Calculated properties

Calculations on CoMnAlO$_{4}$ (space group #91) with r²SCAN+U yield an other spins edge below the valence band top of 1.42 eV and an other spins edge above the conduction band bottom of 2.06 eV.

With DFT (r2SCAN), we obtain for Hg$_{5}$Se$_{4}$S (space group #160) a net magnetic moment of 0.00 μB/atom.

Calculations on electrons in the conduction band of Sm$_{2}$SCl$_{4}$ (space group #15) with hybrid DFT (HSE06) yield a highest power factor over relaxation time (300 K) of 19 ×10¹⁰ W/(m K² s), a highest power factor over relaxation time (600 K) of 31 ×10¹⁰ W/(m K² s) and a highest power factor over relaxation time (900 K) of 32 ×10¹⁰ W/(m K² s).

With r²SCAN+rVV10, we obtain for a hexagonal MoTe$_{2}$ (0001)/SiC (111)B [F$\bar{4}$3m] junction a work of separation of 0.689 J/m², a shortest distance across of 2.64 Å and an interface dipole of -0.671 eV.

Calculations on Y$_{2}$Cu$_{3}$Au (space group #44) with DFT (r2SCAN) yield a unscreened plasma energy of free electrons of 4.07 eV, a least unscreened plasma energy over polarisations of 3.48 eV, a lowest plasmon of 11.99 eV, a plasmonic quality −ε1/ε2 at 633 nm of 0.85, a sunlight absorbed by an opaque piece of 34 % and a daylight through a 10 nm film of 39 %.

With DFT (r2SCAN), we obtain for NbC (space group #194) a wavelength (dip in reflectance) of 390 nm and a reflectance (dip in reflectance) of 42 %.

Calculations on SnMn$_2$YSi (space group #107) (under uniaxial strain of +2% in the [110] direction) with PBEsol+DMFT yield a largest lasting moment of a d shell in the paramagnet of 2.364 μB and a largest instantaneous moment of a d shell of 2.873 μB.

With DFT (r2SCAN), we obtain for BaAgAuSn$_{2}$ (space group #119) a wavelength (dip in reflectance) of 730 nm and a reflectance (dip in reflectance) of 42 %.